## tetragonal CsPbBr2Cl (space group P4/mmm, #123)
PBE+D3(BJ) results
unit cell volume (Z = 1): 199.6 Å³

## Ca3TeSe2 (space group Immm)
r2SCAN+rVV10 results
volume of the conventional unit cell (Z = 2): 334.1 Å³